Within r2SCAN, SrCu4Ag8 intermetallic in I4/mmm is found to have a permittivity at 633 nm (ε1) of -14 and a permittivity at 633 nm (ε2) of 6.1.
Within r2SCAN, CaLaZn3 in Cmcm is found to have a permittivity at 633 nm (ε1) of -11 and a permittivity at 633 nm (ε2) of 12.
Rh2CaB2N in I4/mmm was studied in r2SCAN, where its permittivity at 633 nm (ε1) equals -0.58 and its permittivity at 633 nm (ε2) equals 17.
Ti3CBi in Cmcm was studied in r2SCAN, where its permittivity at 633 nm (ε1) equals 3.1 and its permittivity at 633 nm (ε2) equals 16.
the nickel palladium tantalum telluride NiPdTaTe3 in P21/m was studied in r²SCAN+rVV10, where its permittivity at 633 nm (ε1) equals 9.9 and its permittivity at 633 nm (ε2) equals 12.
Within r2SCAN, the lanthanum platinum germanide La2Pt8Ge in Amm2 is found to have a permittivity at 633 nm (ε1) of -6.2 and a permittivity at 633 nm (ε2) of 24.
Ca3Pd2Bi3 intermetallic in Cmcm was studied in r²SCAN+rVV10, where its permittivity at 633 nm (ε1) equals 4.0 and its permittivity at 633 nm (ε2) equals 15.
CaAg3Al2 in Cmmm was studied in r2SCAN, where its permittivity at 633 nm (ε1) equals -5.3 and its permittivity at 633 nm (ε2) equals 11.
the strontium gold zinc silicide SrAu2ZnSi in I-4m2 was studied in r2SCAN, where its permittivity at 633 nm (ε1) equals -2.8 and its permittivity at 633 nm (ε2) equals 23.
Within r2SCAN, RhIrCu in P4/nmm is found to have a permittivity at 633 nm (ε1) of -25 and a permittivity at 633 nm (ε2) of 32.
Within r2SCAN, the lithium lanthanum platinum silicide LiLa2Pt4Si3 in P-4m2 is found to have a permittivity at 633 nm (ε1) of -0.96 and a permittivity at 633 nm (ε2) of 14.
LaAmO4 in R-3m was studied in r2SCAN, where its permittivity at 633 nm (ε1) equals 4.8 and its permittivity at 633 nm (ε2) equals 4.4.